First-principles data

formula & space group & case & method & remark & result & measured \\
\hline
Ba2 N1 O3 Ta1 & Immm & - & r2SCAN shifted to the HSE06 gap & - & refractive index at long wavelengths 2.29; electronic permittivity 5.25; refractive index at 589 nm 2.42; birefringence at long wavelengths 0.295; birefringence at 589 nm 0.533; onset of direct absorption at 1 per μm 1.91 eV & - \\
Na1 O10 Te4 Y1 & P4₂/nbc & at the r2SCAN geometry & HSE06 & - & calculated band gap 4.5 eV & - \\
Er3 Fe1 Si3 & C2/m & - & r2SCAN & - & shear modulus 71.6 GPa; Young's modulus 173 GPa; Poisson ratio 0.21; density 7.88 g/cm³; hydrostatic bulk modulus 98.3 GPa; universal anisotropy index 0.14 & - \\
Ca2 Ge3 O8 & C2/m & O vacancy defect, crystallographic position 8j, x/a = 0.1, y/b = 0.22, z/c = 0.89 & r2SCAN with HSE06 band edges & further charges may be stable & zero phonon line (hole capture at charge 0) 2.69 eV; relaxation energy (hole capture at charge 0) 1.44 eV; mean phonon energy (hole capture at charge 0) 47 meV; lower bound on the Huang Rhys factor (hole capture at charge 0) 30.6; classical barrier to nonradiative capture (hole capture at charge 0) 0.27 eV; emission peak if radiative (hole capture at charge 0) 1.25 eV & - \\
MoSeTe on WSTe & - & - & r2SCAN+rVV10 & - & binding energy 17.77 meV/Å²; spacing 3.991 Å; interface dipole 0.029 eV & - \\
Na2SrP4O12 & P4/nbm & at 300 K & r2SCAN & - & lattice thermal diffusivity 0.96 mm²/s; isochoric heat capacity 2.15 MJ/(m³ K) & - \\
Mo2 Pt1 Ta3 & P4/mmm & - & r2SCAN & - & electrons per atom (filled shells, Ta 5d) 3.8; band centre from the Fermi level (filled shells, Ta 5d) -2.66 eV; electrons per atom (filled shells, Mo 4d) 5.4; band centre from the Fermi level (filled shells, Mo 4d) -2.27 eV; electrons per atom (filled shells, Pt 5d) 8.8; band centre from the Fermi level (filled shells, Pt 5d) -4.48 eV & - \\
6H-ZnSe & P63mc & - & r2SCAN & - & strongest Raman line 203 cm-1; strongest Raman line percent of area 30; mean electronic permittivity 6.37 & ZnSe (phase not stated): electronic permittivity 5.9 (optical dielectric constant) \\
Y3Cu3Si & C2/m & - & r2SCAN & - & volume 20 Å³/atom & - \\
tetragonal Mn₃Ga(001)/tetragonal BaO₂(001) junction & - & - & r2SCAN+rVV10 & - & shortest distance across 2.08 Å; interface dipole -0.35 eV & - \\
Cr5 Ge3 & I4/mcm & evaluated at temperature T = 600 K & r2SCAN & metallic, and in good metals electrons carry most of the heat; the lattice part leaves out scattering by electrons, so may be too high & lattice thermal conductivity (a) 1.7 W/(m K); lattice thermal conductivity (b) 1.7 W/(m K); lattice thermal conductivity (c) 1.1 W/(m K) & - \\
Bi3 Te8 Tl3 Zr1 & R3̄m & - & r2SCAN+rVV10 & - & calculated least direct gap 1.05 eV; calculated band gap with spin-orbit coupling 0.15 eV & - \\
Au8 Ti1 & I4/mmm & Au-site Cu (next to 11 Au and 1 Ti), 1/24 substitution & PET-OMat-S (machine-learned potential) & - & substitution energy 0.1 eV & - \\
Ge3 S14 Y6 & P3 & - & HSE06 & - & calculated least direct gap 2.11 eV; calculated band gap with spin-orbit coupling 1.98 eV & - \\
Mo1 Nb1 Ta1 W1 & P4mm & - & SCAN+rVV10 & - & energy of formation -0.1 eV/atom & - \\
FeCr3O6 & R3 & - & r2SCAN+U & - & largest atomic moment 3.89 μB; magnetisation 0.47 T; lead of parallel spins over the best other order -88 meV per magnetic atom & - \\
Tl2TeS4 & P21/c & - & r2SCAN & - & electronic permittivity by r2SCAN 7.82 & - \\
As1 La6 Mg23 & Fm3̄m & - & r2SCAN & - & superconducting gap 0.060 meV; London penetration depth 110 nm; coherence length 580 nm; Sommerfeld coefficient with phonon enhancement 81 mJ/(K² mol of formula units); states of both spins at Fermi level 0.80 per eV per atom; plasma energy 2.1 eV & - \\
Cu1 Ra1 Rb2 & P3̄m1 & - & r2SCAN & - & density 3.09 g/cm³; cohesive energy 1.67 eV/atom & - \\
ScNbO4 & Pnc2 & - & r2SCAN & - & strongest Raman line 429 cm-1; strongest Raman line percent of area 16; strongest Raman line efficiency 250 ×10⁻⁹ per cm per sr; total Raman efficiency 1600 ×10⁻⁹ per cm per sr; mean electronic permittivity 5.00 & - \\
Ba2 Hf1 O4 & I4/mmm & -0.5% (110) biaxial strain & PBEsol & - & strain normal to the (110) plane 0.367 % & - \\
KLuSe2 & P-3m1 & - & PBEsol+D3(BJ) & - & calculated band gap 1.9 eV & - \\
ordered MgTe₀.₇₅S₀.₂₅(010) slab & Pmn2₁ & Mg₂Te₂-terminated, with MgS beneath & r2SCAN+rVV10 & - & surface energy 0.5 J/m2 & - \\
Sr2Co2CuO5 & Amm2 & - & r2SCAN & - & energy of formation -1.8 eV/atom & - \\
CuAl2-type dimolybdenum boride & - & - & r2SCAN & - & electrons per atom (filled shells, Mo 4d) 5.1; band centre from the Fermi level (filled shells, Mo 4d) -3.15 eV; electrons per atom (filled shells, B 2p) 2.4; band centre from the Fermi level (filled shells, B 2p) -4.17 eV & - \\
Ag2 O2 Pt1 & Immm & - & HSE06+D3 & - & net moment 0.0 μB/atom & - \\
Ba2 Ge1 O6 Zr1 & P4/mmm & - & MACE-MPA-0 (machine-learned potential) & - & volume 14 Å³/atom & - \\
ZnCN2 & I-42d & neutral C vacancy, C-rich & r2SCAN & - & unrelaxed formation energy 7.47 eV; change of net moment 2 μB & - \\
BiInS3 & P21/m & - & r2SCAN+rVV10 & - & bulk over shear modulus 1.84; longitudinal sound speed 3.55 km/s; transverse sound speed 1.99 km/s; mean sound speed 2.21 km/s; Debye temperature 226 K; minimum lattice thermal conductivity 0.49 W/(m K) & - \\
Ba1 Cr1 La2 N4 & Cmcm & - & r2SCAN & - & field gradient Vzz (Ba) 12.0 ×10²¹ V/m²; field gradient's asymmetry (Ba) 0.72; quadrupole coupling size (Ba) 68.6 MHz; highest NQR line (Ba) 37.2 MHz; field gradient Vzz (La) 3.57 ×10²¹ V/m²; field gradient's asymmetry (La) 0.11 & - \\
K2PmDySe4 & P2/m & - & r2SCAN+rVV10 & - & nearest neighbours (Dy–Se) 2.88 Å; nearest neighbours (Pm–Se) 2.94 Å; nearest neighbours (K–Se) 3.25 Å & - \\
Ag2WS4 & I-42m & - & optB88-vdW & - & energy of formation -0.4 eV/atom & - \\